Crystal & Symmetry & Functional & Electrons' conductivity mass on HSE06's bands [mₑ] \\
\hline
BaZn$_{2}$O$_{3}$ & Immm & a thermal average over PBEsol's bands (fitted to HSE06's) & 0.335 \\